At the DFT-LDA level, NaYSe2 in No. 166 shows an entropy at 298.15 K of 145.96 J/(mol K).
According to PBEsol, quasi-harmonic to first order, at constant pressure, with the electrons' part, if any, HoPd2Ge2 in No. 129 has a heat capacity at constant pressure at 300 K by PBEsol of 124.5 J/(mol K).